FeC₄O₄ (space group No. 72), under uniaxial strain of -2% in the [100] direction by r²SCAN0 → calculated smallest direct gap 4.234 eV
EuAg₃MgIr₃(SO₄)₈ (space group No. 12) by DFT-r2SCAN → shear modulus 29 GPa, Young's modulus 76 GPa
Co₃IrAl₄ (space group No. 123) by DFT-r2SCAN → net moment 0.04 μB/atom
copper aluminum ditelluride (110)/Mg₂PN₃(100) stack by r²SCAN+rVV10 → work of separation 0.69 J/m², shortest distance across 1.88 Å, interface dipole 1.77 eV
AgBi₂SbO₆ (space group No. 146) by r²SCAN shifted to the HSE06 gap → onset of direct absorption at 1 per μm 3.99 eV, calculated onset above band gap 0.09 eV, onset of direct absorption at 10 per μm 4.04 eV, direct absorption at 589 nm 0.00 per μm, efficiency of an ideal solar cell 0.5 μm thick by direct absorption 0.0 %
BiSb₃Se₆ (space group No. 11), substitutional tin on the antimony site (SnSb), Wyckoff site 2e at 0.94, 0.25, 0.17, growth conditions giving the lowest defect formation energy by r²SCAN+rVV10 with HSE06 band edges → formation energy with Fermi level in mid gap 0.05 eV
ZrTi4N5 (space group I4/mmm) by SCAN → density of states within about 0.2 eV of the Fermi level 0.413 states/eV per atom
ordered K₀.₅Na₀.₅CuTe (space group No. 12) by DFT-HSE06 → calculated band gap 1.58 eV
Pd₃NiSe₈ (space group No. 12), freestanding sheet, thickness of 2 layers by rVV10 → cleavage energy 0.75 J/m2
SrZnSb₂ (space group No. 62) by r²SCAN+rVV10 → reflectance (450 nm) 49 %, reflectance (550 nm) 35 %, reflectance (633 nm) 40 %, reflectance (650 nm) 41 %
CaSnO3 (space group R-3), Cl on O's site by r²SCAN with HSE06 band edges (remark: further charges may be stable) → unpaired electrons (charge +1) 0.00, unpaired electrons (charge 0) 1
C10H8Dy2N4O14S (space group C2/c) by r²SCAN+rVV10 → nearest neighbours (O–H) 0.98 Å, nearest neighbours (N–H) 1.02 Å, nearest neighbours (C–H) 1.08 Å, nearest neighbours (C–O) 1.25 Å, nearest neighbours (C–N) 1.32 Å, nearest neighbours (O–S) 1.48 Å
SrPd₆As₄ (space group No. 187) by DFT-r2SCAN → mean Bader basin volume (Sr) 17.1 Å³, mean Bader basin volume (Pd) 17.1 Å³, mean Bader basin volume (As) 17.6 Å³
Cs₃SO₄H (space group No. 215) by DFT-r2SCAN → lowest optical phonon at the zone centre (negative if imaginary) -30.49 cm⁻¹
sodium copper trifluoride (NaCuF₃) (space group No. 14), (0 0 1) surface plane, Na-terminated, with F beneath, from the bulk band edges by DFT-HSE06 → surface electron affinity 2.80 eV
HgPu₂Br₆ (space group No. 12) by DFT-HSE06 → calculated band gap 2.01 eV
Mn₄Ni₁₅In (space group No. 123) by DFT-r2SCAN → plasma frequency 4.64 eV, rms Fermi velocity 4.34 ×10⁵ m/s, resistivity times mean free path 11.9 ×10⁻¹⁶ Ω m², lowest plasma frequency 4.19 eV, highest plasma frequency 4.84 eV, resistivity times mean free path along best axis 10.5 ×10⁻¹⁶ Ω m²
HgSe₇ (space group No. 152) by r²SCAN+rVV10 → shear modulus 13 GPa, Young's modulus 32 GPa
ordered CdS₀.₈Se₀.₂ (space group No. 160), +1% (0001) biaxial strain by Stillinger-Weber (force field) → volume 25.8 Å³/atom
Fr₂AmTe₃O₁₂ (space group No. 166) by r²SCAN shifted to the HSE06 gap → onset of direct absorption at 1 per μm 3.28 eV, calculated onset above band gap 0.06 eV, onset of direct absorption at 10 per μm 4.46 eV, direct absorption at 589 nm 0.00 per μm, efficiency of an ideal solar cell 0.5 μm thick by direct absorption 2.0 %
Rb₃Ag₃Sb₂ (space group No. 166), cell parameters taken from Cs₃Ag₃Sb₂ by DFT-r2SCAN → lowest optical phonon at the zone centre (negative if imaginary) 25.39 cm⁻¹, mean electronic relative permittivity 6.330, long-wavelength refractive index (mean over directions) 2.516
TiFePd₄ (space group No. 65) by DFT-r2SCAN → site moments (Ti) -0.44 μB, site moments (Fe) 3.14 μB
Co₃Zn₂ (space group No. 166) by DFT-r2SCAN → mean Bader charge (Co) -0.05 e, mean Bader charge (Zn) 0.07 e
diamond-cubic carbon, carbon-vacancy-assisted migration of carbon-site antimony, 1- charge state by RPA+ on HSE06's orbitals (remark: r2SCAN's barrier changed by -0.91 eV from the smaller supercell to the larger, so it may not be converged in the cell's size; r2SCAN's value in the smaller cell, where this and the later corrections are taken, differs from the larger cell's by 0.60 eV; HSE06's own value at that k-point differs by 0.70 eV from that with the cell's usual sampling, so the defect's levels disperse or its state differs; The program warned of gap_may_close; this method missed its lab check) → migration barrier (in all three dimensions) 10.25 eV
VNi₄Cu₃ (space group No. 139) by DFT-r2SCAN → absorption of a small sphere in water (400 to 700 nm) 11 μm²/μm³, absorption of a small sphere in water (700 to 1350 nm) 2.3 μm²/μm³
TlZnAsO₄ (space group No. 4) by DFT-r2SCAN → largest shear thickness coupling k2 1.8 %, largest clamped film e31f 0.27 C/m², largest harvesting figure 0.65 GPa
Be2SiON2 (space group Cmc21) by DFT-r2SCAN → bulk modulus 233 GPa
1L indium monoselenide supported on Cu₃Au(111) by r²SCAN+rVV10 → unrelaxed work of separation 0.667 J/m², spacing 2.532 Å, work function of the contact 4.955 eV, change of vacuum level on adding the sheet -0.539 eV
ordered Cs₂AuP₀.₅Sb₀.₅ (space group No. 38) by DFT-PBEsol → lowest optical phonon at the zone centre (negative if imaginary) 27.44 cm⁻¹
Hf₂CoRhSb₂ (space group No. 6) by DFT-r2SCAN → electron mass (at 2° from the normal to the bc plane) 1.1 m_e, electron mass (along b) 1.7 m_e, electron mass (at 2° from c) 2.7 m_e
Sr₂In₂O₅ (space group No. 12), substitutional lanthanum on the strontium site (LaSr), optimal growth conditions for forming the defect by r²SCAN with HSE06 band edges → formation energy with Fermi level in mid gap -0.73 eV
Y₅SnSe₅ (space group No. 12) by r²SCAN+rVV10 → nearest neighbours (Y–Se) 2.84 Å, nearest neighbours (Y–Sn) 2.91 Å